Compound & Space group & Case & Method & Remark & Result \\
\hline
ScAl3N4 & Pmn2_1, No. 31 & Cu(i) & r2SCAN, against HSE06's band edges & - & defect's donor level, below the conduction-band bottom 0.92 eV; defect's acceptor level, above the valence-band top 4.43 eV; defect's deepest level, from the nearer band edge 0.95 eV \\
InAl3P4 & P-43m, No. 215 & Ag(Al) & r2SCAN, against HSE06's band edges & - & defect's donor level, below the conduction-band bottom 2.07 eV; defect's deepest level, from the nearer band edge 1.03 eV \\
Mg2CdSe3 & Cc, No. 9 & Ga(i) & a hydrogen-like model (on r2SCAN+rVV10's band mass) & a hydrogen-like estimate & defect's donor level, below the conduction-band bottom 0.05 eV \\
cinnabar (HgS) & P3221 & interstitial Na & r2SCAN+rVV10, against HSE06's band edges & - & defect's donor level, below the conduction-band bottom 0.30 eV; defect's acceptor level, above the valence-band top 1.92 eV; defect's deepest level, from the nearer band edge 0.30 eV \\
Li4Ta3NbO12 & R3, No. 146 & Zr(Nb) & r2SCAN, against HSE06's band edges & - & defect's donor level, below the conduction-band bottom 4.20 eV; defect's acceptor level, above the valence-band top 1.00 eV; defect's deepest level, from the nearer band edge 1.00 eV \\
ZrW2O8 & P213 & interstitial Ag & r2SCAN, against HSE06's band edges & - & defect's donor level, below the conduction-band bottom 0.70 eV; defect's deepest level, from the nearer band edge 0.98 eV; defect's acceptor level, above the valence-band top 4.48 eV \\